First-principles data

r2SCAN predicts that La5Ti2O12 (#12) has a volume of the conventional unit cell of 576.5 Å³ and a number of atoms in the cell of 38. PBEsol0 predicts that Mg2Cd3ZnO6 (#5) has a volume of the conventional unit cell of 397.2 Å³ and a number of formula units Z of 2. r2SCAN predicts that CmMo2O7F (#13) has a volume of the conventional unit cell of 343.6 Å³ and a number of atoms in the cell of 22. r2SCAN predicts that Ta2W5Mo5 (#12) has a volume of the conventional unit cell (24 atoms) of 385.7 Å³ and a volume per atom of 16.07 Å³.